compound  symmetry  case  functional  remark  result
Ba2BiSbO6  Fm-3m  free carriers (electrons)  HSE06 + SOC  -  highest power factor normalised by the relaxation time at room temperature 10 ×10¹⁰ W/(m K² s); highest power factor normalised by the relaxation time at 600 K 32 ×10¹⁰ W/(m K² s); highest power factor normalised by the relaxation time at 900 K 56 ×10¹⁰ W/(m K² s)
CaAcAgTe3  P21/m  vacant Ca site  r2SCAN+rVV10 with HSE06 band edges  -  transition level ε(-1/-2) measured from the VBM 0.48 eV; transition level ε(-1/-2) measured down from the CBM 1.00 eV
CuOs2F12  P-1  -  r2SCAN+rVV10  -  volume per atom 13 A^3/atom
NaZnAsO4·2H2O  P-1  -  r²SCAN  -  volume per atom 10 A^3/atom
LaPt4Ga  Cmmm  -  r²SCAN  -  formation energy -1.0 eV atom⁻¹
(010) Ta2NbAsP2 surface  Amm2  5.0-Å-thick slab  vdW-DF  doubtful: it includes the strain energy of another functional's geometry  surface energy σ 2.2 J m-2
In3AlP4  P-43m  -  r²SCAN  -  ε∞ 8.91; vibrational part of the static dielectric constant 2.78; real part of the refractive index 2.99; double refraction 0.000; sub-gap reflectivity R 0.248; electronic contribution to the polarizability 33.7 Å³ per formula unit
K2NaInI4  P2/m  uniaxially strained by +1.5% along [010], zero transverse strain  GGA-PBEsol  -  computed smallest direct gap 2.699 eV